First-principles data

According to r2SCAN + spin-orbit coupling, Hf3TiO8 (I-42m) has a SOC-induced valence-band spin splitting of 0.00 meV and a spin splitting of the conduction band of 0.00 meV.